DFT results

Within r2SCAN+SOC, LaZr3 [P-6m2, no. 187] is found to have a unit cell volume (4 atoms) of 103.7 Å³ and a volume per atom of 25.92 Å³.